With r2SCAN+U, we obtain for CrVMoO$_7$ (010) (P$\bar{1}$) (O-terminated, with CrO$_2$ beneath, from the bulk band edges) a surface electron affinity of 4.48 eV.
Calculations on Mg$_6$CdZnO$_8$ (P4/mmm) (temp. 300 K) with r2SCAN yield a cubic forces at classical thermal displacements percent of harmonic of 14 and a four phonon percent of heat carrying phonons scattering of 9.
With HSE06, we obtain for NF$_3$ (P$\bar{1}$) a calculated band gap of 8.85 eV.
Calculations on ScGaAlN3 (P3m1) with OFR2 yield a volume of 9.7 Å³/atom.
With r2SCAN, we obtain for CaCo$_2$AlSi$_2$ (Cmmm) a magnetic moment of 0.00 μB/atom.
With r2SCAN+rVV10, we obtain for KLiS (P4/nmm) a shear modulus of 19 GPa and a Young's modulus of 49 GPa.
With RPA@r2SCAN, we obtain for BiOF (P3m1) a formation energy of -1.56 eV/atom.
Calculations on K$_2$GeO$_2$ (P$\bar{1}$) with r2SCAN yield an energy above hull of 51 meV/atom, a cohesive energy of 3.84 eV/atom and a density of 3.06 g/cm³.
Calculations on holes in Ca6Sn2NF (Fm-3m) with r2SCAN + spin-orbit coupling (remark: The undoped crystal's own electrons and holes change the coefficient by 10 μV/K or more up to 10¹⁸ per cm³ at 600 K and up to 10¹⁹ at 900 K, and the second set's often at heavier doping and lower temperature too. Those values hang on the gap, and on giving electrons and holes the same relaxation time. r2SCAN usually makes a gap too narrow. HSE06 gives these bands a gap of 0.51 eV) yield a Seebeck coefficient at 900 K (doping 1e+18 per cm³) of 29 μV/K, a Seebeck coefficient at 900 K (doping 1e+19 per cm³) of 185 μV/K, a Seebeck coefficient at 900 K (doping 1e+20 per cm³) of 163 μV/K and a Seebeck coefficient at 900 K (doping 1e+21 per cm³) of 85 μV/K.
Calculations on Ba$_2$PtH$_6$ (Cmce) (temp. 300 K) with r2SCAN yield a cubic forces at classical thermal displacements percent of harmonic of 23 and a four phonon percent of heat carrying phonons scattering of 12.
With r2SCAN, we obtain for EuMgGe (Pnma) a mean Bader charge (Eu) of 1.19 e, a mean Bader charge (Mg) of 1.44 e and a mean Bader charge (Ge) of -2.63 e.
Calculations on Sc4MgZn (P4/mmm) with r2SCAN yield an electrons per atom (filled shells, Sc 3d) of 2.0, a band centre from the Fermi level (filled shells, Sc 3d) of -0.99 eV, an electrons per atom (filled shells, Zn 3d) of 9.9 and a band centre from the Fermi level (filled shells, Zn 3d) of -7.20 eV.
With PBEsol, we obtain for LaIrGe (P6$_3$/mmc) a lowest optical phonon at the zone centre (negative if imaginary) of 63.13 cm⁻¹, a resistivity from phonons at 300 K (in the basal plane) of 65.09 μΩ cm, a resistivity from phonons at 300 K (along c) of 88.87 μΩ cm, an electron-phonon coupling constant λ of 0.893 and an electrons' mean free path at 300 K of 2.577 nm.
With mBJ, we obtain for Cd$_3$SeTe$_2$ (P3m1) a calculated smallest direct gap of 1.415 eV.
Calculations on a vacant oxygen site in Ba$_2$CaC$_6$O$_6$N$_6$ (R$\bar{3}$) (in equilibrium with the competing phases the host would decompose into) with r2SCAN with HSE06 band edges (remark: further charges may be stable) yield a formation energy with Fermi level in mid gap of 2.00 eV.
With HSE06 + spin-orbit coupling, we obtain for the Al$_x$Ga$_{1-x}$N (x = 0.75)/In$_{0.0625}$Al$_{0.1875}$Ga$_{0.75}$N interface (substrate: GaN(0001)) an electron barrier from the first layer into the second of -0.878 eV, a calculated first layer's gap of 4.544 eV and a calculated second layer's gap of 3.314 eV.